{"formula": "orthorhombic intermetallic Zr6NbZn", "sg": "Fmmm", "xc": "r2SCAN meta-GGA", "average partial charge on zirconium by Bader partitioning [e]": 0.35, "average partial charge on niobium by Bader partitioning [e]": -1.02, "average partial charge on zinc by Bader partitioning [e]": -1.10}
{"formula": "tetragonal intermetallic Y2Cu4Ga3Sn", "sg": "P-4m2", "xc": "r2SCAN meta-GGA", "average partial charge on yttrium by Bader partitioning [e]": 1.72, "average partial charge on copper by Bader partitioning [e]": -0.59, "average partial charge on gallium by Bader partitioning [e]": -0.31, "average partial charge on tin by Bader partitioning [e]": -0.17}
{"formula": "monoclinic CuSbBO5", "sg": "C2/c", "xc": "r2SCAN+U", "average partial charge on copper by Bader partitioning [e]": 1.25, "average partial charge on antimony by Bader partitioning [e]": 3.16, "average partial charge on boron by Bader partitioning [e]": 2.44, "average partial charge on oxygen by Bader partitioning [e]": -1.37}
{"formula": "trigonal intermetallic Li6MgPb2", "sg": "P-3m1", "xc": "r2SCAN meta-GGA", "average partial charge on lithium by Bader partitioning [e]": 0.84, "average partial charge on magnesium by Bader partitioning [e]": 1.10, "average partial charge on lead by Bader partitioning [e]": -3.08}
{"formula": "cubic strontium copper palladium oxide (SrCu3Pd4O12)", "sg": "Im-3", "xc": "r2SCAN+U", "average partial charge on strontium by Bader partitioning [e]": 1.63, "average partial charge on copper by Bader partitioning [e]": 1.25, "average partial charge on palladium by Bader partitioning [e]": 1.51, "average partial charge on oxygen by Bader partitioning [e]": -0.95}
{"formula": "tetragonal indium iridium oxide (InIrO4)", "sg": "I41md", "xc": "r2SCAN meta-GGA", "average partial charge on indium by Bader partitioning [e]": 2.02, "average partial charge on iridium by Bader partitioning [e]": 2.07, "average partial charge on oxygen by Bader partitioning [e]": -1.02}
{"formula": "tetragonal yttrium platinum oxide (YPt2O4)", "sg": "I41/a", "xc": "r2SCAN meta-GGA", "average partial charge on yttrium by Bader partitioning [e]": 2.29, "average partial charge on platinum by Bader partitioning [e]": 1.03, "average partial charge on oxygen by Bader partitioning [e]": -1.09}
{"formula": "triclinic thallium gold vanadium chloride (TlAuVCl6)", "sg": "P1", "xc": "r2SCAN+U+rVV10", "average partial charge on thallium by Bader partitioning [e]": 0.79, "average partial charge on gold by Bader partitioning [e]": 0.38, "average partial charge on vanadium by Bader partitioning [e]": 1.89, "average partial charge on chlorine by Bader partitioning [e]": -0.51}